When monolayer Sb2Te2Se stacked on monolayer HfSe2 is calculated with r²SCAN+rVV10, the binding energy per unit area is 14.64 meV/Å², the interlayer spacing is 3.517 angstrom and the interface dipole Δ is -0.126 eV.
When ZrV2S in Cmcm is calculated with DFT-PBEsol, the density of states within about 0.2 eV of the Fermi energy is 0.573 states/eV per atom, the isotropic shear modulus μ (Hill approximation) is 107.5 GPa, the polycrystalline Young's modulus (Hill) is 270.0 GPa, the Hill-averaged Poisson ratio is 0.256, the speed of sound (longitudinal, polycrystalline) is 7.090 km s⁻¹ and the isotropic aggregate V_S is 4.060 km s⁻¹.